First-principles data

1. rhombohedral MgRh₂RuO₆ in #146: DFT-r2SCAN absolute difference between majority- and minority-spin VBM energies 0.28 eV, energy separation between the spin-up and spin-down conduction band minima 0.97 eV
2. rhombohedral PuCl₆ in #148: r2SCAN+rVV10 absolute difference between majority- and minority-spin VBM energies 0.49 eV, energy separation between the spin-up and spin-down conduction band minima 0.95 eV
3. monoclinic chromic chloride: r2SCAN+U+rVV10 absolute difference between majority- and minority-spin VBM energies 0.47 eV, energy separation between the spin-up and spin-down conduction band minima 0.88 eV
4. triclinic C₁₄H₂₀CoN₁₀O₈ in #2: r2SCAN+rVV10 absolute difference between majority- and minority-spin VBM energies 0.85 eV, energy separation between the spin-up and spin-down conduction band minima 0.67 eV
5. triclinic C₂₂H₂₈N₂NiO₁₀ in #2: r2SCAN+rVV10 absolute difference between majority- and minority-spin VBM energies 0.21 eV, energy separation between the spin-up and spin-down conduction band minima 0.01 eV
6. Rb3TiF8 in Cmcm: DFT-r2SCAN absolute difference between majority- and minority-spin VBM energies 0.41 eV, energy separation between the spin-up and spin-down conduction band minima 2.50 eV
7. triclinic C₃₀H₂₄MnN₄O₈ in #2: r2SCAN+rVV10 absolute difference between majority- and minority-spin VBM energies 1.74 eV, energy separation between the spin-up and spin-down conduction band minima 0.04 eV
8. monoclinic Na₂NiGaO₄ in #10: r2SCAN+U absolute difference between majority- and minority-spin VBM energies 0.42 eV, energy separation between the spin-up and spin-down conduction band minima 1.76 eV